beta-Si3N4 [P63/m], O on N's site next to a vacancy of N by DFT-HSE06 → E<sub>b</sub> (Fermi energy at the valence band edge, positive if bound) -1.42 eV, E<sub>b</sub> (Fermi energy at mid-gap, positive if bound) 1.42 eV
monoclinic ZrO<sub>2</sub>, Sc–Cl defect pair (ScZr–ClO) by DFT-HSE06 (remark: the host may rearrange around Cl_O–Sc_Zr(+4); the host may rearrange around Cl_O(+3); the host may rearrange around Sc_Zr(+1)) → E<sub>b</sub> (Fermi level at the host's own trapped hole's level, positive if bound) 1.02 eV
HfO<sub>2</sub> [Pca2<sub>1</sub>, orthorhombic], Ti–Sr defect pair (TiHf–SrHf) by DFT-HSE06 (remark: the host may rearrange around Sr_Hf–Ti_Hf(+2); the host may rearrange around Sr_Hf(+2)) → E<sub>b</sub> ((Sr<sub>Hf</sub>–Ti<sub>Hf</sub>)<sup>••</sup> formed from Sr<sub>Hf</sub><sup>••</sup> + Ti<sub>Hf</sub><sup>×</sup>, positive if bound) 0.62 eV
hexagonal GaN, B–B defect pair (BGa–BGa) by DFT-HSE06 → E<sub>b</sub> (Fermi energy at the valence band edge, positive if bound) 0.57 eV, E<sub>b</sub> (Fermi energy at mid-gap, positive if bound) -0.26 eV, E<sub>b</sub> (Fermi energy at the conduction band edge, positive if bound) -0.26 eV, E<sub>b</sub> (neutral defects, positive if bound) -0.26 eV
HfZrO4 [Pc], Sr on Hf's site next to W on Hf's site, an ordered alloy by DFT-r2SCAN (remark: the host may rearrange around Sr_Hf–W_Hf(+3); the host may rearrange around Sr_Hf(+1)) → E<sub>b</sub> ((Sr<sub>Hf</sub>–W<sub>Hf</sub>)<sup>•••</sup> formed from Sr<sub>Hf</sub><sup>•</sup> + W<sub>Hf</sub><sup>••</sup>, positive if bound) 0.20 eV
4H-SiC, O–Si defect pair (O<sub>i</sub>–Si<sub>C</sub>) by DFT-HSE06 → E<sub>b</sub> (Fermi energy at mid-gap, positive if bound) 0.64 eV, E<sub>b</sub> (Fermi energy at the conduction band edge, positive if bound) 0.09 eV, E<sub>b</sub> (neutral defects, positive if bound) 0.64 eV
wurtzite ZnO [P63mc], Si on Zn's site next to interstitial H by PBE0 → E<sub>b</sub> ((Si<sub>Zn</sub>–H<sub>i</sub>)<sup>•••</sup> formed from Si<sub>Zn</sub><sup>••</sup> + H<sub>i</sub><sup>•</sup>, positive if bound) -0.92 eV
alpha-Al<sub>2</sub>O<sub>3</sub>, Cu–Ga defect pair (Cu<sub>i</sub>–Ga<sub>Al</sub>) by DFT-r2SCAN (remark: the host may rearrange around Ga_Al–Cu_i(-1); the host may rearrange around Cu_i(-1)) → E<sub>b</sub> ((Ga<sub>Al</sub>–Cu<sub>i</sub>)′ formed from Ga<sub>Al</sub><sup>×</sup> + Cu<sub>i</sub>′, positive if bound) 1.61 eV